DFT results

- monoclinic barium strontium magnesium sulfide Ba₂SrMgS₄ in P2/m: DFT-HSE06 cell volume V 219.5 Å³, number of atoms in the cell 8
- cubic boron nitride: DFT (LDA) volume of the unit cell (Z = 4) 45.93 Å³
- monoclinic yttrium sesquichloride in C2/m: vdW-DF3-opt2 volume of the unit cell (Z = 4) 505.8 Å³, volume per atom 25.29 Å³
- LiMg2InTe4 in Pmn21: r2SCAN+rVV10 cell volume 530.2 Å³, number of formula units Z 2